First-principles data

r2SCAN meta-GGA run on CrRh4Ir (Cmmm) (remark: metallic, and in good metals electrons carry most of the heat) finished: K/G = 1.58, longitudinal acoustic velocity = 6.02 km/s, sound velocity v_T (shear mode) = 3.53 km/s, Debye sound velocity v_D = 3.91 km/s, θ_D = 487 K, κ_min = 1.3 W m⁻¹ K⁻¹